Simulation summary

At the DFT-LDA level, Bi<sub>2</sub>MgO<sub>6</sub> in #162 shows a formation energy of -1.4 eV/atom.